Computed values

1. CaCuGe [P4/nmm]: r2SCAN+rVV10 conventional cell volume (Z = 2) 117.7 Å³